DFT results

When InGaMgO₄ (R3m, no. 160) is calculated with PBEsol+D3, the atomic volume is 12 Å3/atom.
When CaLaCuSe2S (Cmcm) is calculated with r²SCAN, the atomic volume is 24 Å3/atom.